First-principles data

| compound | space group | functional | lowest q = 0 optical phonon frequency ν_opt (minus sign if imaginary) [1/cm] |
|---|---|---|---|
| Nb₂Ta₆Ti | P3̄m1 | MACE-MPA-0 (machine-learned potential) | 46.85 |